Calculated properties

crystal	symmetry	functional	remark	result
NiSrSi2	R3m	PET-OMat-S (machine-learned potential)	-	unit-cell volume (hexagonal axes, 12 atoms) 234.1 Å³
FrRbK2OBr2	I4mm	DFT-r2SCAN	-	unit-cell volume (14 atoms) 494.7 Å³
In4Zn7BiAg4Te16	I-4	HSEsol	-	unit-cell volume 2007 Å³; number of formula units Z 2
Cd5ZnSSe5	P3m1	DFT-PBEsol	-	unit-cell volume 320.3 Å³; number of formula units Z 1; volume per atom 26.69 Å³
Fe7Co3	P3m1	vdW-DF2	-	unit-cell volume 123.4 Å³; number of formula units Z 1
SnSiGe3	C2/m	HSEsol	-	unit-cell volume (20 atoms) 476.3 Å³; volume per atom 23.81 Å³
K2PtSn2	Cmmm	r2SCAN+rVV10	-	unit-cell volume (10 atoms) 300.7 Å³
Au2NaP	I41/amd	r2SCAN+rVV10	-	unit-cell volume 673.0 Å³; number of atoms in the cell 32
CrNi5	Cmmm	DFT-HSE06	doubtful	unit-cell volume (12 atoms) 141.1 Å³
AgAsO2	C2	AM05	-	unit-cell volume 266.5 Å³; number of atoms in the cell 16; volume per atom 16.65 Å³
PtMg2	C2/c	DFT-r2SCAN	-	unit-cell volume 201.1 Å³; number of atoms in the cell 12
AlCu7	I4/mmm	EAM (force field)	-	unit-cell volume (16 atoms) 199.3 Å³; volume per atom 12.46 Å³
BiGaO3	R-3c	DFT-PBE	-	unit-cell volume (hexagonal axes, Z = 6) 361.2 Å³
TaScO4	P21	DFT-PBEsol	-	unit-cell volume (Z = 2) 129.7 Å³
Ga4PAs3	Amm2	DFT-r2SCAN	-	unit-cell volume 353.3 Å³; number of formula units Z 2
GaCu2Sr2	Immm	DFT-PBEsol	-	unit-cell volume 229.5 Å³; number of formula units Z 2
AmPd2Au3	P6/mmm	DFT-r2SCAN	-	unit-cell volume (Z = 1) 118.4 Å³; volume per atom 19.74 Å³
VBi2SbO8	P-1	SevenNet-0 (machine-learned potential)	-	unit-cell volume (Z = 1) 161.1 Å³; volume per atom 13.42 Å³
Al	-	DFT-PBEsol	-	unit-cell volume 64.69 Å³; number of atoms in the cell 4; volume per atom 16.17 Å³
Y5Se7	C2/m	r2SCAN+rVV10	-	unit-cell volume (Z = 2) 616.8 Å³
GeO2	I213	DFT-PBE	-	unit-cell volume 787.0 Å³; number of formula units Z 12
MoLiInO4	Cm	DFT-PBEsol	-	unit-cell volume 501.3 Å³; number of atoms in the cell 28
MgPd2Cu	P4/mmm	PET-OMAD-S (machine-learned potential)	doubtful: it relaxed to a cell whose proportions differ from the given one's by over 8%	unit-cell volume (4 atoms) 56.24 Å³; volume per atom 14.06 Å³
CuAuS	Cmcm	WC	-	unit-cell volume (12 atoms) 213.7 Å³